Simulation summary

At the r2SCAN level, ZrAu3 in Pmmn shows a field gradient Vzz (Zr) of 1.19 ×10²¹ V/m², a field gradient's asymmetry (Zr) of 0.15, a quadrupole coupling size (Zr) of 5.04 MHz and a highest NQR line (Zr) of 1.51 MHz.
According to r2SCAN+rVV10, Fr₂LiGdBr₆ in Fm3̄m has a field gradient Vzz (Fr) of 0.00 ×10²¹ V/m², a field gradient Vzz (Li) of 0.00 ×10²¹ V/m², a field gradient Vzz (Gd) of 0.00 ×10²¹ V/m², a field gradient Vzz (Br) of 9.41 ×10²¹ V/m², a field gradient's asymmetry (Br) of 0.00 and a quadrupole coupling size (Br) of 70.3 MHz.
At the r2SCAN level, AcHF4 in Cmcm shows a field gradient Vzz (Ac) of 17.8 ×10²¹ V/m², a field gradient's asymmetry (Ac) of 0.74, a field gradient Vzz (H) of 1.45 ×10²¹ V/m², a field gradient's asymmetry (H) of 0.04, a quadrupole coupling size (H) of 0.100 MHz and a highest NQR line (H) of 0.076 MHz.
At the r2SCAN+rVV10 level, Pb₂SCl₂ in P3̄m1 shows a field gradient Vzz (Cl) of -1.43 ×10²¹ V/m², a field gradient's asymmetry (Cl) of 0.00, a quadrupole coupling size (Cl) of 2.82 MHz and a highest NQR line (Cl) of 1.41 MHz.
At the r2SCAN level, Sr2ZnMoO6 in C2/m shows a field gradient Vzz (Sr) of -2.79 ×10²¹ V/m², a field gradient's asymmetry (Sr) of 0.54, a quadrupole coupling size (Sr) of 20.6 MHz, a highest NQR line (Sr) of 3.34 MHz, a field gradient Vzz (Zn) of 0.46 ×10²¹ V/m² and a field gradient's asymmetry (Zn) of 0.43.
According to r2SCAN+rVV10, Y₆ZnTe₃Se₂ in C2/m has a field gradient Vzz (Zn) of 0.60 ×10²¹ V/m², a field gradient's asymmetry (Zn) of 0.74, a quadrupole coupling size (Zn) of 1.78 MHz, a highest NQR line (Zn) of 0.492 MHz, a field gradient Vzz (Se) of -0.36 ×10²¹ V/m² and a field gradient's asymmetry (Se) of 0.77.
According to r2SCAN, PdPt₃Ga in Cmcm has a field gradient Vzz (Pd) of -4.48 ×10²¹ V/m², a field gradient's asymmetry (Pd) of 0.57, a quadrupole coupling size (Pd) of 71.6 MHz, a highest NQR line (Pd) of 20.3 MHz, a field gradient Vzz (Ga) of 2.46 ×10²¹ V/m² and a field gradient's asymmetry (Ga) of 0.27.
At the r2SCAN level, Hf₄AlC₂O in P6̄m2 shows a field gradient Vzz (O) of -0.41 ×10²¹ V/m², a field gradient's asymmetry (O) of 0.00, a quadrupole coupling size (O) of 0.256 MHz and a highest NQR line (O) of 0.077 MHz.